Formula  Symmetry  Method  Result
CdSiAsP  Cc  r²SCAN  nearest neighbours (Si–P) 2.26 Å; nearest neighbours (Si–As) 2.36 Å; nearest neighbours (Cd–P) 2.56 Å
NaTiSn(PO4)3  R3c  r²SCAN  nearest neighbours (P–O) 1.52 Å; nearest neighbours (Ti–O) 1.93 Å; nearest neighbours (Sn–O) 1.99 Å; nearest neighbours (Na–O) 2.43 Å
Gd2SeCl4  C2/c  r²SCAN  nearest neighbours (Gd–Cl) 2.72 Å; nearest neighbours (Gd–Se) 2.88 Å
Ag2HgGeS4  Pc  r²SCAN  nearest neighbours (Ge–S) 2.22 Å; nearest neighbours (Ag–S) 2.51 Å; nearest neighbours (Hg–S) 2.54 Å
ordered Rb0.5K0.5TlPb  P4mm  r²SCAN  nearest neighbours (Tl–Pb) 3.26 Å; nearest neighbours (K–Tl) 3.63 Å; nearest neighbours (Rb–Tl) 3.67 Å
KHfS3  C2/c  r2SCAN+rVV10  nearest neighbours (S–S) 2.12 Å; nearest neighbours (Hf–S) 2.41 Å; nearest neighbours (K–S) 3.05 Å
MnCoP6  C2/m  r²SCAN  nearest neighbours (Co–P) 2.22 Å; nearest neighbours (P–P) 2.22 Å; nearest neighbours (Mn–P) 2.30 Å
Cs7Au4At  Cm  r²SCAN  nearest neighbours (Cs–Au) 3.44 Å; nearest neighbours (Cs–At) 3.85 Å
Ti5Co2ZnIn2  P4/mbm  r²SCAN  nearest neighbours (Ti–Co) 2.38 Å; nearest neighbours (Ti–Zn) 2.70 Å; nearest neighbours (Co–In) 2.84 Å
Sr2CeZnS5  Cmc2_1  r²SCAN  nearest neighbours (Zn–S) 2.25 Å; nearest neighbours (Ce–S) 2.65 Å; nearest neighbours (Sr–S) 2.96 Å
Y6AgZn5  Cmmm  r²SCAN  nearest neighbours (Y–Zn) 3.07 Å; nearest neighbours (Y–Ag) 3.11 Å
V2CoIr9  P4/mmm  r²SCAN  nearest neighbours (V–Ir) 2.64 Å; nearest neighbours (Ir–Ir) 2.68 Å; nearest neighbours (Co–Ir) 2.69 Å
Ag2BiAuCl6  P1  r2SCAN+rVV10  nearest neighbours (Au–Cl) 2.30 Å; nearest neighbours (Ag–Cl) 2.50 Å; nearest neighbours (Bi–Cl) 2.63 Å
Mn5(HAsO4)2(AsO4)2·4H2O  C2/c  r2SCAN+U  nearest neighbours (H–O) 0.97 Å; nearest neighbours (As–O) 1.67 Å; nearest neighbours (Mn–O) 2.12 Å
Rb3NpSb3Se8  R-3m  r2SCAN+rVV10  nearest neighbours (Np–Se) 2.83 Å; nearest neighbours (Sb–Se) 2.88 Å; nearest neighbours (Rb–Se) 3.41 Å
RbOsF6  R-3m  r²SCAN  nearest neighbours (Os–F) 1.89 Å; nearest neighbours (Rb–F) 2.95 Å